According to DFT (r2SCAN), intermetallic MgPd7Pt4 (space group P-1) has a Pd 4d partial density of states at the Fermi level per eV per Pd atom of 1.35 and a Pt 5d partial density of states at the Fermi level per eV per Pt atom of 1.86. According to DFT (r2SCAN), ZrRh2Zn (space group Fm-3m) has an E_f of -0.85 eV atom⁻¹. At the hybrid DFT (HSE06) level, the oxygen 1s core state in strontium platinum iridium oxide (Sr2PtIrO6) (space group C2/m) shows a binding energy relative to the valence band maximum of 527.44 eV. According to DFT (LDA), the (010) surface of YRhGa (space group Pnma) (6.4 Å film) has a work function φ of 3.51 eV. According to harmonic phonons in HSE06 (as a correction to r2SCAN's, with PBEsol's Born charges), gadolinium magnesium platinum oxide (Gd2MgPtO6) (space group P21/c) has an average phonon frequency (HSE06) of 346 cm^-1, a vibrational zero-point energy (ZPE) with the HSE06 hybrid functional of 64.4 meV/atom, a wavenumber of the softest cell-doubling phonon with the HSE06 hybrid functional (negative when imaginary) of 57 cm^-1, a highest phonon wavenumber from the HSE06 hybrid functional of 687 cm^-1, a one-dimensional root-mean-square displacement of oxygen at 0 K (HSE06) of 0.0541 Å and an O mean force constant ⟨F⟩ from HSE06 of 208 N/m. According to r2SCAN+U+rVV10, potassium lead iron iodide (KPbFe2I8) (space group P1) has an E above hull of 80 meV/atom, a volumetric mass density of 4.53 g/cc and a formation energy per atom including spin-orbit coupling of -0.576 eV atom⁻¹. At the r2SCAN+U level, Mn2Fe(PO4)3 (space group C2/c) shows an average frequency weighted by the Mn partial VDOS of 285 cm^-1, an average frequency weighted by the Fe partial VDOS of 198 cm^-1, an average frequency weighted by the P partial VDOS of 635 cm^-1 and an average frequency weighted by the O partial VDOS of 501 cm^-1. According to r2SCAN+rVV10, Mg3Si2O5(OH)4 (space group P31m) has a pressure derivative of the band gap of 20.2 meV/GPa, a calculated band-gap deformation potential dE_g/d ln V of -1.35 eV, a calculated a_V (lowest direct gap) of -1.37 eV and a B of 66.9 GPa. According to DFT (r2SCAN), iron tin germanide (Fe3Sn2Ge) (space group P6/mmm) (remark: metallic, and in good metals electrons carry most of the heat) has a Pugh ratio (K/G) of 1.89, a P-wave velocity V_P of 4.79 km s⁻¹, a transverse wave speed c_T of 2.67 km s⁻¹, a v_m of 2.97 km s⁻¹, a Debye temp. of 342 K and a glass limit of κ_lat of 0.84 W/mK. At the DFT (r2SCAN) level, SrCu2Zn2 (space group C2/c) shows a plasma frequency of 4.41 eV, a v_F,rms of 5.94 ×10⁵ m/s, a product of electrical resistivity ρ and carrier mean free path λ of 16.0 ×10⁻¹⁶ Ω m², a smallest intraband plasma frequency of 4.08 eV, a highest plasma frequency ω_p in any direction of 4.92 eV and a ρ × λ (best axis) of 13.4 ×10⁻¹⁶ Ω m². At the r2SCAN+rVV10 level, La4SiBiTe2 (space group P2/m) shows a first-neighbor distance r(La–Si) of 3.08 Å, a first-neighbor distance r(La–Bi) of 3.22 Å and a first-neighbor distance r(La–Te) of 3.25 Å. At the r2SCAN with spin–orbit coupling level, Ca4Bi2O (space group I4/mmm) (remark: The undoped crystal's own electrons and holes change the coefficient by 10 μV/K or more up to 10¹⁸ per cm³ at 900 K, and the second set's often at heavier doping and lower temperature too. Those values hang on the gap, and on giving electrons and holes the same relaxation time. r2SCAN usually makes a gap too narrow. HSE06 gives these bands a gap of 0.87 eV) shows a thermoelectric power of the undoped crystal at 300 K with density-of-states scattering of -186 μV/K, a thermoelectric power of the undoped crystal at 600 K with density-of-states scattering of -120 μV/K and a thermoelectric power of the undoped crystal at 900 K with density-of-states scattering of -69 μV/K. According to DFT (r2SCAN), intermetallic Ni4Rh3Ir2 (space group C2/m) has a plasma frequency of 5.14 eV, a v_F,rms of 3.34 ×10⁵ m/s, a product of electrical resistivity ρ and carrier mean free path λ of 7.19 ×10⁻¹⁶ Ω m², a smallest intraband plasma frequency of 4.36 eV, a highest plasma frequency ω_p in any direction of 6.25 eV and a ρ × λ (best axis) of 5.03 ×10⁻¹⁶ Ω m². At the SevenNet-0 (machine-learned potential) level, ordered K0.5Na0.5CaIBr2 (space group Amm2) shows a lowest optical-branch frequency at the BZ center (negative for an imaginary mode) of 24.98 cm^-1. At the r2SCAN+rVV10 level, cesium molybdenum phosphide (Cs6MoP4) (space group P63mc) shows an E above hull of 0.0 meV/atom, a cohesive energy (E_coh) of 2.83 eV atom⁻¹ and a volumetric mass density of 3.97 g/cc. At the r2SCAN+rVV10 level, RhSF (space group P3m1) shows a max. phonon frequency of 480 cm^-1, a first moment of the normalized phonon density of states of 274 cm^-1, a Debye temperature from the mean lattice vibrational frequency of 525 K, a maximum phonon gap width Δω_max of 15 cm^-1, a zero-point energy of 50.9 meV/atom and a mass-specific isochoric heat capacity at 298 K of 0.414 kJ/(kg K). At the MACE-MPA-0 (machine-learned potential) level, potassium calcium cadmium telluride (K2CaCd2Te4) (space group C2/m) shows a lowest optical-branch frequency at the BZ center (negative for an imaginary mode) of 37.84 cm^-1. According to r2SCAN with spin–orbit coupling, electrons in ErAgSn (space group P63mc) (remark: The undoped crystal's own electrons and holes change the coefficient by 10 μV/K or more up to 10²¹ per cm³ at 300 K, up to 10²¹ at 600 K and up to 10²¹ at 900 K, and the second set's often at heavier doping and lower temperature too. Those values hang on the overlap, and on giving electrons and holes the same relaxation time. r2SCAN can close a real gap. In the DFT code and without spin-orbit coupling, HSE06 gives these bands no gap) has a peak relaxation-time-normalized power factor at 300 K of 1.7 ×10¹⁰ W/(m K² s), a peak relaxation-time-normalized power factor at 600 K of 6.8 ×10¹⁰ W/(m K² s) and a peak relaxation-time-normalized power factor at 900 K of 13 ×10¹⁰ W/(m K² s). At the DFT (PBEsol) level, beryllium magnesium tin antimonide (BeMgSn2Sb4) (space group I-42m) shows an E_f of -0.02 eV atom⁻¹. According to r2SCAN+rVV10, C9H10NO12Tb (space group P-1) has an E_f of -1.09 eV atom⁻¹. At the DFT (r2SCAN) level, Bi5TiNbWO15 (space group C2) shows an E above hull of 1 meV/atom, a cohesive energy (E_coh) of 5.23 eV atom⁻¹, a volumetric mass density of 8.55 g/cc and a formation energy per atom including spin-orbit coupling of -1.943 eV atom⁻¹. According to DFT (r2SCAN), barium tin nitride (Ba9Sn3N2) (space group P-3m1) has a bulk modulus of 25 GPa. At the DFT (PBEsol) level, ordered Ba0.5Ca0.5PtN (space group P-4m2) shows a lowest optical-branch frequency at the BZ center (negative for an imaginary mode) of 63.54 cm^-1. At the r2SCAN+rVV10 level, dysprosium nickel aluminum germanide (Dy3NiAl3Ge2) (space group P-62m) shows an E_f of -0.83 eV atom⁻¹.